{"compound": "NaAsS2", "space_group": "Cc", "method": "r2SCAN", "cell volume V (Z = 4) [Å³]": 379.8}
{"compound": "chalcopyrite CuGaS2", "space_group": "I-42d", "method": "LDA", "cell volume V [Å³]": 289.0, "number of formula units Z": 4}
{"compound": "Sc4RhCu2Ga", "space_group": "R-3m", "method": "PET-OMat-S (machine-learned potential)", "cell volume V (hexagonal axes) [Å³]": 422.6, "number of formula units Z": 3, "volume per atom [Å³]": 17.61}
{"compound": "TaPO5", "space_group": "P4/nmm", "method": "r2SCAN", "cell volume V (14 atoms) [Å³]": 166.3, "volume per atom [Å³]": 11.88}
{"compound": "GaBAsSb", "space_group": "Pmm2", "method": "PET-OMAD-S (machine-learned potential)", "cell volume V (4 atoms) [Å³]": 80.52}
{"compound": "La2Rh4GaAl3", "space_group": "P-4m2", "method": "AM05", "cell volume V [Å³]": 184.2, "number of formula units Z": 1}
{"compound": "ordered Sc0.5Al0.5N", "space_group": "R3m", "method": "LDA", "cell volume V (hexagonal axes) [Å³]": 145.0, "number of atoms in the cell": 12, "volume per atom [Å³]": 12.08}
{"compound": "Ni8FeO9", "space_group": "I4/mmm", "method": "r²SCAN+U", "cell volume V [Å³]": 333.4, "number of formula units Z": 2, "volume per atom [Å³]": 9.260}
{"compound": "KYIn2I2Cl4", "space_group": "P1", "method": "PBEsol", "cell volume V [Å³]": 355.0, "number of atoms in the cell": 10}
{"compound": "HfSn7O16", "space_group": "Immm", "method": "r²SCANh", "cell volume V [Å³]": 577.9, "number of formula units Z": 2, "volume per atom [Å³]": 12.04}
{"compound": "cobalt disilicide", "space_group": "Cmce", "method": "r2SCAN", "cell volume V (24 atoms) [Å³]": 293.3, "volume per atom [Å³]": 12.22}
{"compound": "CaAg2HfO4", "space_group": "P2", "method": "r2SCAN", "cell volume V (Z = 3) [Å³]": 367.9}
{"compound": "boron phosphide", "space_group": "P4_2/mnm", "method": "r2SCAN", "cell volume V [Å³]": 98.48, "number of formula units Z": 4, "volume per atom [Å³]": 12.31}
{"compound": "BaSrMgLaTe4", "space_group": "P2/m", "method": "r2SCAN", "cell volume V [Å³]": 280.8, "number of formula units Z": 1}
{"compound": "Fr2LiAmCl6", "space_group": "Fm-3m", "method": "r²SCAN+rVV10", "cell volume V (40 atoms) [Å³]": 1180, "volume per atom [Å³]": 29.50}
{"compound": "TiAg", "space_group": "Pmma", "method": "rMS-RPBEl", "cell volume V (Z = 2) [Å³]": 69.04}
{"compound": "Ge5Sb3", "space_group": "Pm-3m", "method": "PET-OMat-S (machine-learned potential)", "cell volume V (Z = 1) [Å³]": 188.3}
{"compound": "Ca3NSb", "space_group": "Pm-3m", "method": "PET-OMAD-S (machine-learned potential)", "cell volume V (Z = 1) [Å³]": 110.7}
{"compound": "spinel magnesium gallate", "space_group": "Fd-3m", "method": "r2SCAN", "cell volume V (56 atoms) [Å³]": 580.2, "volume per atom [Å³]": 10.36}
{"compound": "HgSnSe", "space_group": "Cmme", "method": "r²SCAN+rVV10", "cell volume V (12 atoms) [Å³]": 317.9}
{"compound": "Ba2Cu2BiSbF2", "space_group": "P4mm", "method": "r2SCAN", "cell volume V (8 atoms) [Å³]": 186.3, "volume per atom [Å³]": 23.29}
{"compound": "Ba4Ti3O10", "space_group": "Cmce", "method": "HSE06", "cell volume V [Å³]": 1011, "number of formula units Z": 4}
{"compound": "Bi2O2ICl2", "space_group": "P-1", "method": "r²SCAN+rVV10", "cell volume V (14 atoms) [Å³]": 335.3}
{"compound": "Sr3P2", "space_group": "C2/m", "method": "PBEsol", "cell volume V (30 atoms) [Å³]": 944.8}